First-principles data

When Ga4 Mn1 [Im-3m] (elements: metals) is calculated with r2SCAN meta-GGA, the minimum swap energy ΔE<sub>swap</sub> over pairs of unlike atoms is 3.84 eV.

When BaMnB2O5 [P21/c] is calculated with r2SCAN+U (remark: without LO-TO splitting), the highest phonon wavenumber at q = 0 (without LO–TO splitting) is 1414 cm⁻¹.

We ran r2SCAN meta-GGA on In1 Mn1 Ni1 Pt1 [F-43m] and found that its Im ε<sub>inter</sub> at ħω = 3 eV is 8.3 and its Im ε<sub>inter</sub> at ħω = 5 eV is 6.6.

We ran r2SCAN meta-GGA on Fe4NiSn4 [C2/m] and found that its crystal density is 7.82 g/cm3, its E<sub>compound</sub> − E<sub>competing</sub> phases is 202 meV atom⁻¹, its cohesive energy is 3.89 eV atom⁻¹ and its electronic density of states at the Fermi level N(E<sub>F</sub>) is 0.54 per eV per atom.